DFT results

TlLaTeSe (R3m, rhombohedral) | r2SCAN + spin-orbit coupling | spin splitting ΔE$_{VB}$: 0.00 meV | k-linear spin-splitting coefficient of the valence band: 0.09 eV Å | conduction-band spin splitting: 5 meV | conduction-band spin-splitting coefficient α: 0.10 eV Å
C$_{10}$H$_9$N$_3$O$_4$ (P$\bar{1}$, triclinic) | r2SCAN+rVV10 | E_above_hull: 316 meV atom⁻¹ | cohesive energy E$_c$: 5.00 eV/atom | density ρ: 1.66 g cm⁻³
In$_4$N$_2$PSb (Cm, monoclinic) | DFT (r2SCAN) | a-axis lattice constant: 13.57 angstrom | unit-cell edge length b: 3.817 angstrom | cell length c: 6.940 angstrom | density ρ: 5.982 g cm⁻³ | mean NN distance: 2.301 angstrom | conventional-cell β: 98.58 degrees
WO$_3$ (Cmcm, orthorhombic), electron transport | r2SCAN + spin-orbit coupling | Seebeck coefficient (1e+18 cm⁻³ doping, 600 K): -590 uV/K | Seebeck coefficient (1e+19 cm⁻³ doping, 600 K): -396 uV/K | Seebeck coefficient (1e+20 cm⁻³ doping, 600 K): -228 uV/K | Seebeck coefficient (1e+21 cm⁻³ doping, 600 K): -80 uV/K
Ba2Ag3Ga4Al (P-4m2) | DFT (r2SCAN) | zz component of the Ba electric-field-gradient tensor in its principal axis system: 3.07 ×10²¹ V/m² | Ba-site field-gradient asymmetry parameter: 0.31 | magnitude of e²qQ/h at the Ba site: 17.5 MHz | maximum barium nuclear quadrupole resonance (NQR) frequency: 8.89 MHz | zz component of the Al electric-field-gradient tensor in its principal axis system: -1.01 ×10²¹ V/m² | Al-site field-gradient asymmetry parameter: 0.00
YVOSe$_2$ (C2/m, monoclinic), neutral point defect Va$_{\mathrm{Y}}$, 30-atom cell, μ$_i$ = μ$_i$(pure element) | DFT (r2SCAN) | defect formation enthalpy ΔH$_f$: 6.60 eV
TaSi$_2$ deposited on α-Ga$_2$O$_3$ (0001) | r2SCAN with HSE06 band edges (remark: this method failed its lab check) | φ$_{Bn}$: 1.35 eV | φ$_{Bp}$: 3.27 eV
Fe2Pd5 (C2/c), (001) surface, 3.5 Å film | PBEsol+DMFT | highest long-lived on-site d-electron moment in the paramagnetic (PM) phase: 3.045 μB | largest instantaneous d-shell magnetic moment: 3.131 μB
P6/mmm ZrB2(10-11) on I4/mmm Bi2O2Se(101) | r2SCAN+rVV10 | minimum distance across the interface d$_{min}$: 2.04 angstrom
HfTaIr (Pmmn, orthorhombic) | DFT (r2SCAN) | unscreened free-electron (Drude) plasma energy: 4.36 eV | minimum unscreened plasma energy over polarizations: 2.86 eV | energy of the lowest plasmon mode: 15.11 eV | plasmonic FOM (−Re ε/Im ε) at 633 nm: 0.08 | solar absorptivity of the opaque material: 39 % | VLT (10 nm film): 24 %
LaLuS$_2$F$_2$ (C2/m, monoclinic) | WC (remark: doubtful: it includes the strain energy of another functional's geometry) | formation enthalpy: -3.07 eV/atom
LaTaO$_4$ (Cmc2$_1$, orthorhombic), -3% strain applied along the [100] axis | DFT (r2SCAN) | computed energy gap: 4.21 eV
XeBr$_2$ (I4/mmm, tetragonal) | SevenNet-0+D3(BJ) (machine-learned potential) (remark: doubtful: it relaxed to a cell whose proportions differ from the given one's by over 8%) | elastic stiffness coefficient c$_{11}$: 17.66 GPa | elastic stiffness coefficient c$_{12}$: 19.49 GPa | elastic stiffness coefficient c$_{13}$: 5.92 GPa | elastic stiffness coefficient c$_{33}$: 51.58 GPa | elastic stiffness coefficient c$_{44}$: -0.73 GPa
NbFeAl (Imma, orthorhombic) | DFT (r2SCAN) | mean atomic volume: 14.5 Å³/atom
Cs7(CN)Br6 (P1) | diffusion Monte Carlo on cohesion (with LDA's fixed nodes) | DMC atomization energy per atom: 3.46 eV/atom
ullmannite-type IrSbSe (P2$_1$3, cubic), point defect Vac$_{\mathrm{Sb}}$, under the most favorable growth conditions for the defect | r2SCAN with HSE06 band edges (remark: further charges may be stable) | E$_f$(q = +2, E$_F$ = E$_{VBM}$): 2.78 eV | E$_f$(q = +1, E$_F$ = E$_{VBM}$): 2.94 eV | E$_f$(q = 0, E$_F$ = E$_{VBM}$): 3.67 eV | E$_f$(q = -1, E$_F$ = E$_{VBM}$): 4.71 eV | E$_f$(q = -2, E$_F$ = E$_{VBM}$): 5.97 eV | E$_f$(q = -3, E$_F$ = E$_{VBM}$): 8.46 eV